Compound	Space group	Theory	max. atomic moment [μ_B]	μ_0M_s [T]	Modulus of the electron spin polarization P(EF) [%]	Lowest energy among non-FM spin configurations, referenced to FM [meV per magnetic atom]
Tc₃Fe₉Co intermetallic	P1, No. 1	DFT-r2SCAN	2.86	0.00	0.00	-7